Calculated properties

Crystal & Symmetry & Functional & Cv(50 K) [J/(mol K)] & Cv(100 K) [J/(mol K)] & Cv(200 K) [J/(mol K)] & Cv(298 K) [J/(mol K)] & Cv(600 K) [J/(mol K)] & Cv(1000 K) [J/(mol K)] \\
\hline
KCN7 & P2_1/c, No. 14 & DFT (r2SCAN) & 47.7 & 77.4 & 105.3 & 127.8 & 175.5 & 201.6 \\